Simulation summary

r²SCAN run on Fe3Zn4 in P63/m finished: field gradient Vzz (Fe) = 1.24 ×10²¹ V/m², field gradient's asymmetry (Fe) = 0.68
HSEsol run on Ag2CdPbTe4 in I-42m finished: lowest optical phonon at the zone centre (negative if imaginary) = 29.23 cm⁻¹
r²SCAN run on RuPd7 in Fm-3m (remark: metallic, and in good metals electrons carry most of the heat) finished: bulk over shear modulus = 3.50, longitudinal sound speed = 4.66 km/s, transverse sound speed = 2.12 km/s, mean sound speed = 2.39 km/s, Debye temperature = 289 K, minimum lattice thermal conductivity = 0.82 W/(m K)
SevenNet-0 (machine-learned potential) run on MgTaRh2 in P4/mmm (remark: doubtful: it relaxed to a cell whose proportions differ from the given one's by over 8%) finished: bulk modulus = 113 GPa
r²SCAN run on LiGaSnF6 in P312 finished: field gradient Vzz (Li) = -0.013 ×10²¹ V/m², field gradient's asymmetry (Li) = 0.00, quadrupole coupling size (Li) = 0.013 MHz, highest NQR line (Li) = 0.006 MHz, field gradient Vzz (Ga) = 0.48 ×10²¹ V/m², field gradient's asymmetry (Ga) = 0.00
r²SCAN+rVV10 run on TaWTe4 in Pmn21 finished: computed band gap = 0.00 eV
r²SCAN + SOC run on Al2Te5 in I4/m, n-type conduction finished: Seebeck coefficient at 600 K (doping 1e+18 per cm³) = -588 μV/K, Seebeck coefficient at 600 K (doping 1e+19 per cm³) = -395 μV/K, Seebeck coefficient at 600 K (doping 1e+20 per cm³) = -228 μV/K, Seebeck coefficient at 600 K (doping 1e+21 per cm³) = -110 μV/K
r²SCAN+rVV10 run on Sm3Au3Bi4 in I-43d finished: rms displacement along one axis at 0 K (Sm) = 0.037 Å, rms displacement along one axis at 0 K (Au) = 0.035 Å, rms displacement along one axis at 0 K (Bi) = 0.033 Å